Zr2Pt2Se7Te in P3m1 (+1.5% uniaxial strain along [1-100], other dimensions held) was studied in HSE06+D3(BJ), where its theoretical band gap equals 0.00 eV.
Within B1WC, chalcopyrite ZnSnN$_2$ in I$\bar{4}$2d is found to have a theoretical band gap of 1.19 eV.
Within r²SCAN+SOC, Sn$_5$SSe$_3$Te in R3m (on the lattice of Pb5SSe3Te) is found to have a theoretical band gap of 0.31 eV.
Within hybrid DFT (HSE06), ZnGeSe3 in C222 is found to have a theoretical band gap of 1.69 eV.